compound & space group & theory & energy above hull [meV/atom] & cohesive energy [eV/atom] & states at Fermi level [per eV per atom] & unenhanced Sommerfeld coefficient [mJ/(mol K²)] & density [g/cm³] \\
\hline
Zn$_{11}$YGe & No. 12 & DFT (r2SCAN) & 75 & 2.00 & 0.24 & 7.4 & 7.23 \\